formula; symmetry; case; method; result
ZrNi6Al; P4/mmm; +3% biaxial strain in the (110) plane, other dimensions held; DFT-PBEsol; "DOS near E_F (about ±0.2 eV) 0.814 states/eV per atom; strain energy per atom 28.05 meV atom⁻¹; average in-plane stress (σ_xx + σ_yy)/2 (tensile > 0) 11.77 GPa"
CdSe2O5; C2/c; holes; r2SCAN+SOC; "Seebeck coefficient α for a doping density of 1e+18/cm³ at 300 K 707 μV/K; Seebeck coefficient α for a doping density of 1e+19/cm³ at 300 K 509 μV/K; Seebeck coefficient α for a doping density of 1e+20/cm³ at 300 K 312 μV/K; Seebeck coefficient α for a doping density of 1e+21/cm³ at 300 K 124 μV/K"
strontium titanate (100) with a potassium iodide (100) overlayer; -; -; r2SCAN+rVV10; "ideal work of separation 0.364 J/m²; smallest cross-interface atomic separation 2.91 angstrom; interface dipole barrier -0.0258 eV"
YNi4As2; P42/mnm, #136; -; DFT (r2SCAN); "root-mean-square displacement of Y along one axis at 0 K 0.037 angstrom; root-mean-square displacement of Ni along one axis at 0 K 0.043 angstrom; root-mean-square displacement of As along one axis at 0 K 0.037 angstrom"